{"formula": "KCdBO3", "sg": "P63/mmc", "xc": "r2SCAN meta-GGA", "mean atomic volume [Å3/atom]": 13.0}